Calculations on the GaN/a-Si0.6Zn0.4O1.6 interface with r2SCAN with hybrid band edges (remark: a learned potential made the glass; this method failed a lab check: barrier for electrons) yield a ΔEc (Si0.6Zn0.4O1.6 relative to GaN) of 2.30 eV.
Calculations on monolayer GaTe on Ni(100) with r2SCAN+rVV10 with HSE06 band edges (remark: this method failed a lab check: a barrier's change between two contacts, against spectra) yield an n-type barrier height of 0.771 eV and a p-type barrier height of 1.35 eV.
With r2SCAN+rVV10 with HSE06 band edges, we obtain for Ag3Sn(100) [Pmmn] deposited on YPtSb(110) [F-43m] (remark: this method failed a lab check: a barrier's change between two metals on one substrate) an n-type barrier height of 0.700 eV and a p-type barrier height of -0.0575 eV.
Calculations on MnIr(101) [P4/mmm] deposited on PdF4(010) [Fdd2] with r2SCAN+rVV10 with HSE06 band edges (remark: this method failed a lab check: a barrier's change between two metals on one substrate) yield an n-type barrier height of 0.479 eV and a p-type barrier height of 2.48 eV.
With r2SCAN+rVV10 with HSE06 band edges, we obtain for Sn(100) on top of polar orthorhombic hafnia-type HfO2(110) an n-type barrier height of 2.39 eV.
Calculations on Si(111) with an Y5Si3 overlayer, with B segregation with r2SCAN with HSE06 band edges (remark: this method failed its lab check) yield an n-type barrier height of 0.33 eV and a p-type barrier height of 0.79 eV.
Calculations on CuGa2 on AlGaN2(10-10) with r2SCAN with HSE06 band edges (remark: this method failed its lab check) yield an n-type barrier height of 1.71 eV and a p-type barrier height of 2.47 eV.
With r2SCAN+rVV10 with HSE06 band edges, we obtain for Cu(111) on top of NaF(001) an n-type barrier height of 4.14 eV.
With r2SCAN with hybrid band edges, we obtain for the GaP/a-SiO2 interface (remark: a learned potential made the glass; this method failed its lab check) a ΔEc (SiO2 relative to GaP) of 3.518 eV and a ΔEv (hole barrier) of 4.075 eV.
Calculations on Pt3Sn(111) on top of CaMoO4(112) with r2SCAN+rVV10 with HSE06 band edges yield an n-type barrier height of 1.12 eV.
With r²SCAN, we obtain for Y in place of Ti at the interface of C49-TiSi2(131) on Si(111) (1.3×10¹⁴ per cm²) (remark: an idealized interface; this method failed its lab check) an n-type SBH of 0.58 eV and a hole Schottky barrier height of 0.20 eV.
With r2SCAN with HSE06 band edges, we obtain for O-terminated diamond(100) with a Rh3Te2 overlayer (remark: this method failed its lab check) an n-type barrier height of 2.85 eV and a p-type barrier height of 2.45 eV.